formula  space group  method  result
cubic ZrO2(111) grown on MgF2(100)  -  r2SCAN+rVV10  work of separation 1.17 J/m²; shortest distance across 1.98 Å; interface dipole -0.56 eV
SrMg5N2Sb2  I4/mmm  B3PW91  computed band gap 1.2 eV